Computed values

Ti₂ZnN MAX phase
functional: BEEF-vdW
unit cell volume: 106.8 Å³
number of formula units Z: 2